DFT results

* BaIr2Al9 (space group No. 191): r²SCAN cell volume (12 atoms) 233.2 Å³, volume per atom 19.43 Å³
* Ni15Al4As (space group P4/mmm): r²SCAN cell volume 220.0 Å³, number of atoms in the cell 20
* ZrPtSn (space group No. 216): r²SCAN cell volume (12 atoms) 259.4 Å³
* Fe4Ir2GaGe (space group No. 115): HSE06 cell volume 107.3 Å³, number of formula units Z 1
* ScIn3Si4O14 (space group No. 166): SevenNet-0 (machine-learned potential) cell volume (hexagonal axes) 646.3 Å³, number of atoms in the cell 66
* SrY3In2 (space group No. 26): PBEsol cell volume 346.4 Å³, number of atoms in the cell 12, volume per atom 28.87 Å³
* moncheite (PtTe2): PBEsol cell volume 72.60 Å³, number of atoms in the cell 3, volume per atom 24.20 Å³
* BaSr2S3 (space group No. 71): PBEsol cell volume (12 atoms) 357.5 Å³